First-principles data

## Mg2C3 (C2/m)
r2SCAN results
unit cell volume (Z = 2): 108.4 Å³
volume per atom: 10.84 Å³

## LaCN2Cl (#11)
MACE-MPA-0 (machine-learned potential) results
cell volume V (Z = 2): 159.9 Å³
volume per atom: 15.99 Å³